Calculated properties

compound  symmetry  functional  softest optical mode frequency at q = 0 (negative if unstable) [cm^-1]  direction-averaged CLTE at 300 K [ppm/K]  thermodynamic Grüneisen parameter γth at 300 K  constant-pressure heat capacity at 300 K [J/(mol K)]  standard entropy at 298.15 K [J/(mol K)]
Al3P2Sb  Imm2, no. 44  r2SCAN meta-GGA  95.35  3.830  0.576  128.16  145.50